Calculated properties

We ran DFT-r2SCAN on MnCoB2 (space group P21/m, no. 11) and found that its ΔE_hull is 70 meV/atom, its energy of cohesion is 5.39 eV atom⁻¹, its electronic density of states at the Fermi level N(E_F) is 0.38 per eV per atom, its γ_band is 3.60 mJ/(mol K²) and its density is 7.01 g/cm^3.
We ran DFT-r2SCAN on NbPdAl (space group I4mm, no. 107) and found that its ΔE_hull is 17 meV/atom, its energy of cohesion is 5.31 eV atom⁻¹, its electronic density of states at the Fermi level N(E_F) is 0.33 per eV per atom, its γ_band is 2.34 mJ/(mol K²) and its density is 8.09 g/cm^3.
We ran DFT-r2SCAN on Fe4Ni7Rh (space group P-1) and found that its ΔE_hull is 65 meV/atom, its energy of cohesion is 4.81 eV atom⁻¹, its electronic density of states at the Fermi level N(E_F) is 0.66 per eV per atom, its γ_band is 18.8 mJ/(mol K²) and its density is 8.99 g/cm^3.
We ran PBEsol+DMFT on TiTaC2 (space group R3m) and found that its electronic specific heat coefficient is 4.688 mJ/(mol K²).
We ran DFT-r2SCAN on Ca5In2Sb (space group I4/mcm, no. 140) and found that its ΔE_hull is 59 meV/atom, its energy of cohesion is 2.89 eV atom⁻¹, its electronic density of states at the Fermi level N(E_F) is 0.68 per eV per atom, its γ_band is 12.80 mJ/(mol K²), its density is 3.61 g/cm^3 and its heat of formation with spin-orbit effects included is -0.674 eV atom⁻¹.
When Mg6GaO8 (space group Fm-3m) is calculated with DFT-r2SCAN, the molar heat capacity at constant volume at 50 K is 12 J/(mol K), the molar heat capacity at constant volume at 100 K is 74 J/(mol K), the molar heat capacity at constant volume at 200 K is 213 J/(mol K), the molar heat capacity at constant volume at 298 K is 285 J/(mol K), the molar heat capacity at constant volume at 600 K is 348 J/(mol K) and the molar heat capacity at constant volume at 1000 K is 364 J/(mol K).
When Hg2AuInS4 (space group I-42m, no. 121) is calculated with r²SCAN+rVV10, the ΔE_hull is 106 meV/atom, the energy of cohesion is 2.81 eV atom⁻¹, the electronic density of states at the Fermi level N(E_F) is 0.006 per eV per atom, the γ_band is 0.120 mJ/(mol K²), the density is 7.07 g/cm^3 and the heat of formation with spin-orbit effects included is -0.284 eV atom⁻¹.
We ran PBEsol+DMFT on SrAgNiZn (space group R3m, no. 160) and found that its electronic specific heat coefficient is 6.224 mJ/(mol K²).